Compound & Symmetry & Method & avg. on-site spring constant k of N [N/m] & avg. on-site spring constant k of H [N/m] & avg. on-site spring constant k of Eu [N/m] & avg. on-site spring constant k of C [N/m] & avg. on-site spring constant k of O [N/m] \\
\hline
Eu(CH$_3$ON)$_2$(HCO$_2$)$_3$ & C2 & r²SCAN & 900 & 239 & 213 & 929 & 418 \\